Simulation summary

| crystal | symmetry | theory | result |
|---|---|---|---|
| MoW₃Co₂Ni₈Cu₂ | I4/mmm | PBEsol | unit cell volume (32 atoms) 374.3 Å³ |
| WMo₃N₄ | P2/m | r2SCAN | cell volume V 79.86 Å³; number of formula units Z 1 |